DFT results

Crystal & Symmetry & System & Method & Remark & Result \\
\hline
C6H6N2OS2 & P21 & - & r2SCAN+rVV10 & - & energy above hull 271 meV/atom; cohesive energy 4.70 eV/atom; density 1.64 g/cm³ \\
orthorhombic Ti$_3$Co$_5$Al$_4$ & Pmm2 & - & EAM (force field) & doubtful: it relaxed to a cell whose proportions differ from the given one's by over 8% & volume 14.5 Å³ per atom \\
Ruddlesden-Popper Sr$_3$Cr$_2$O$_7$ & - & - & r2SCAN+SOC & - & orbital moments (spins along c, Cr) -0.023 μB; orbital moments (spins along [110], Cr) -0.033 μB \\
orthorhombic Ti$_3$SnC(010) slab & Cmcm & outermost layer Sn, subsurface 2 Ti & r2SCAN meta-GGA & - & surface energy 1.73 J/m² \\
tetragonal ZrOTe & P4/nmm & sheet, 1-layer & r2SCAN+rVV10 & - & formation energy -2.36 eV per atom \\
monoclinic BeCdZn$_2$P$_4$(100) slab & P2$_1$ & - & r2SCAN meta-GGA & - & surface energy 0.69 J/m² \\
monoclinic Na$_3$LiNp$_2$S$_6$ & C2/m & - & r2SCAN meta-GGA & - & mean electron effective mass 11.00 electron masses \\
ErNi3Si2 & P6/mmm & - & HSE06 hybrid DFT & doubtful: the cells may be in different spin or electronic states, so their differences needn't come from the stated change & density of states within about 0.4 eV of the Fermi level 0.683 states/eV per atom \\
Ag2TeF6 & P42/mnm & - & r2SCAN meta-GGA & - & energy above hull 91 meV/atom; cohesive energy 3.17 eV/atom; density 4.92 g/cm³; formation energy with spin-orbit coupling -1.681 eV/atom \\
cubic Sr$_3$LaBi$_3$ & P2$_1$3 & - & r2SCAN+rVV10 & - & electrons per atom (filled shells, La 5d) 2.0; electrons per atom (filled shells, La 4f) 0.2; band centre from the valence band top (filled shells, La 4f) -1.04 eV; electrons per atom (filled shells, Bi 6s) 1.8; band centre from the valence band top (filled shells, Bi 6s) -10.10 eV; electrons per atom (filled shells, Bi 6p) 4.5 \\
monoclinic C$_4$H$_{18}$B$_{10}$N$_2$ & C2/c & - & r2SCAN+rVV10 & - & hole mass (at 12° from the normal to the bc plane) 1.7 m_e; hole mass (along b) 5.3 m_e; hole mass (at 12° from c) 8.0 m_e \\
NaVCl4 & C2/c & - & r2SCAN+U+rVV10 & - & volume 23.8 Å³ per atom \\